ordered Zr₀.₅Ti₀.₅N in P6₃/mmc, no. 194
functional: HSE
magnetic moment: 0.00 μ_B/atom

LiGa₂AsTe₂ in I-4m2, no. 119
functional: r2SCAN+rVV10
magnetic moment: 0.00 μ_B/atom

Ti₂VAl in Cmcm, no. 63
functional: r²SCAN
magnetic moment: 0.47 μ_B/atom

Gd₂Au₃In₅ in Cmc2₁, no. 36
functional: r²SCAN
remark: the magnetic order is undecided
magnetic moment: 0.01 μ_B/atom